Simulation summary

r2SCAN meta-GGA run on tetragonal Ag1 Ga1 Pt2 (P4/mmm) finished: lowest plasma frequency of any direction = 3.13 eV, highest plasma frequency of any direction = 3.61 eV, resistivity times mean free path = 29.4 10⁻¹⁶ Ω m², resistivity times mean free path, along the best axis = 26.9 10⁻¹⁶ Ω m², resistivity times mean free path, along the worst axis = 30.8 10⁻¹⁶ Ω m², root-mean-square Fermi velocity = 6.11 10⁵ m/s